First-principles data

r²SCAN with HSE06 band edges predicts that an O vacancy in perovskite calcium metastannate (site 8d at 0.2 0.55 0.7, in the growth that favours it most) has a charge-state +2 formation energy (EF at the VB maximum) of -3.95 eV, a charge-state +1 formation energy (EF at the VB maximum) of -1.08 eV, a charge-state 0 formation energy (EF at the VB maximum) of 1.90 eV, a charge-state -1 formation energy (EF at the VB maximum) of 6.40 eV and a charge-state -2 formation energy (EF at the VB maximum) of 11.03 eV.
r²SCAN + spin-orbit coupling predicts that Cr3Rh4Ga (space group I4/mmm) has a MAE per unit volume of -2.18 MJ/m³ and an E_MCA of -0.49 meV per magnetic atom.
r2SCAN gives MnZn15 (space group P-6m2, No. 187) a saturation magnetic polarisation Js of 0.18 T and a spin polarisation at the Fermi level of -23 %.
HSE06 predicts that La2ScFeO6 (space group P-6m2, No. 187) has a calculated density of 4.385 g cm⁻³, a nearest-neighbor distance averaged over all atoms of 2.185 Å, a unit cell dimension a of 5.906 Å, a length of lattice vector c of 5.949 Å and a mean distance between the iron site and the 6 closest atoms of 2.131 Å.
r2SCAN gives Y2MgCu2 (space group P4/mbm, No. 127) a g(EF) of 1.07 per eV per atom.
r²SCAN+rVV10 with HSE06 band edges gives a substitutional As impurity at the Te site in CaTe2 (space group Pa-3, No. 205) a number of unpaired electrons per defect of charge +3 of 0.00, a number of unpaired electrons per defect of charge +1 of 0.00, a number of unpaired electrons per defect of charge 0 of 1 and a number of unpaired electrons per defect of charge -1 of 0.00.
r²SCAN and HSE06 predicts that Eu(SeO3)Cl (space group Pnma, No. 62) has a highest polar longitudinal optical phonon frequency of 891 cm⁻¹.
r2SCAN gives RbPd(SO4)2 (space group P-1, No. 2) a theoretical band gap of 0.17 eV.
Ziman's formula (on r²SCAN's electron-phonon coupling, with PBEsol's spin-orbit correction) gives Sc3SnSb2 (space group Cmcm, No. 63) (spin-orbit: if heavy) a r2SCAN phonon-limited temperature coefficient of resistivity α at 300 K with any correction for spin-orbit coupling of 0.358 % per K.
r2SCAN predicts that Ni2ZnIn2 (space group Immm, No. 71) has a magnitude of CQ(Zn) of 26.0 MHz, a highest nuclear quadrupole resonance frequency of zinc of 7.03 MHz, an EFG Vzz (In) of -6.76 ×10²¹ V/m², an asymmetry parameter of the electric field gradient at In of 0.71, a magnitude of CQ(In) of 126 MHz and a highest nuclear quadrupole resonance frequency of indium of 20.1 MHz.
r2SCAN gives P2TeSe6 (space group R3, No. 146) an ordinary refractive index of 3.448 and a refractive index for light polarized along the c axis of 2.662.
r2SCAN predicts that PbCu2SiS4 (space group P3221, No. 154) (remark: no self-trapped carrier was found) has an energy gain upon hole self-trapping of 0.00 eV.
r²SCAN+rVV10 predicts that Fm-3m PbTe(100) on Fm-3m BaSe(100) has a work per unit area to separate the interface into two free surfaces of 0.699 J m-2, a shortest interfacial contact distance of 3.20 Å and an interfacial dipole of 1.44 eV.
r2SCAN predicts that VMoC (space group P3m1, No. 156) has a color coordinate L* of 78, a CIELAB a* (+ red, − green) of -1, a b* value of -2 and a CIE 1976 a,b chroma of 3.
HSE06 + spin-orbit coupling predicts that Mg6Sn2Si (space group Immm, No. 71) has a thermopower of the undoped material at 300 K assuming DOS-proportional scattering of 117 μV K⁻¹, a thermopower of the undoped material at 600 K assuming DOS-proportional scattering of 25 μV K⁻¹ and a thermopower of the undoped material at 900 K assuming DOS-proportional scattering of -16 μV K⁻¹.
r2SCAN gives ScTi2W (space group P4/mmm) a g(EF) of 0.89 per eV per atom.
r2SCAN gives the (010) surface of Mn2GeS4 (space group Pnma) (ending in half a plane of Mn over S) an energy of occupied surface states above the valence band maximum of 0.17 eV, a lowest empty surface level below the bottom of the conduction band of 0.26 eV and an average surface stress (fxx + fyy)/2 (positive in tension) of -0.2 N/m.
AMSET without the carriers' screening of phonons (r²SCAN's bands fitted to HSE06's, with spin-orbit coupling) gives CuAuAl2Te4 (space group I-4, No. 82) (temperature: 300, bands: hse06, carriers: electrons, doping: 19) an n-type Seebeck coefficient S (10¹⁹ cm⁻³, 300 K, AMSET) of -98 μV K⁻¹.
PET-OMat-S (machine-learned potential) predicts that Pt3CuAl4 (space group Pmmm, No. 47) has a V/N of 14.4 Å³/atom.
r2SCAN gives Th11Os14Ta4B2O20 (space group P4/mmm) a ΔEf of -2.54 eV/atom.
r2SCAN gives Na2Pd(SeO3)2 (space group C2/m) a V/N of 15.8 Å³/atom.
SCAN predicts that YbPdPtPb (space group P4/mmm) (1 + 1 superlattice) has a DOS near EF (about ±0.4 eV) of 0.366 states/eV per atom.
r2SCAN predicts that Y4Mg3Ru2 (space group P2/m, No. 10) has a G of 24.9 GPa, an elastic modulus (E) of 64.2 GPa, a Poisson ratio of 0.29, a calculated density of 4.64 g cm⁻³, a bulk modulus under hydrostatic loading of 50.0 GPa and an AU of 0.48.
r²SCAN+rVV10 predicts that Cs2NiTe2 (space group Cmmm, No. 65) has a compression modulus of 26 GPa.
r2SCAN predicts that Mg2ZrNbN4 (space group P2/m, No. 10) has a mean atoms-in-molecules (AIM) charge on Mg of 1.73 e, a mean atoms-in-molecules (AIM) charge on Zr of 2.24 e, a mean atoms-in-molecules (AIM) charge on Nb of 2.18 e and a mean atoms-in-molecules (AIM) charge on N of -1.97 e.
r2SCAN predicts that RbPbIO6 (space group P6322, No. 182) (at 300 K) has a κL,a of 3.5 W/(m·K), a LTC along the b-axis of 3.5 W/(m·K) and a phonon thermal conductivity parallel to c of 0.85 W/(m·K).
r2SCAN predicts that Sc2IrCu (space group Fm-3m, No. 225) has a DOS near EF (about ±0.4 eV) of 0.550 states/eV per atom.
r²SCAN+U predicts that NiWSiO6 (space group Cc, No. 9) has a theoretical Eg^dir of 3.30 eV.
r2SCAN predicts that CeHf7O16 (space group P1, No. 1) (at 600 K) has a κph of 3.3 W/(m·K), an isotope-pure lattice thermal conductivity (LTC) of 3.3 W/(m·K), a κ_lat (grain size 100 nm) of 2.7 W/(m·K), a lattice contribution to the thermal diffusivity of 0.99 mm²/s, an isochoric heat capacity Cv of 3.35 MJ/(m³ K) and a heat-capacity-weighted relative anharmonic linewidth (% of phonon frequency) of 4.6.
r2SCAN predicts that ZnMnAlS4 (space group Imma, No. 74) (at 300 K) has a frequency at which the normalised accumulated lattice thermal conductivity for 100 nm crystallites reaches 50% of 75 cm⁻¹ and a frequency at which the normalised accumulated lattice thermal conductivity for 100 nm crystallites reaches 90% of 194 cm⁻¹.
HSE06+D3(BJ) predicts that a substitutional Nb impurity at the Re site (site 1 of 2) in MoReS2Te2 (space group P3m1, No. 156) (1 in 6) has a DOS near EF (about ±0.4 eV) of 0.290 states/eV per atom.
r²SCAN+rVV10 predicts that C4H17B11 (space group P21/m, No. 11) has a compression modulus of 10 GPa.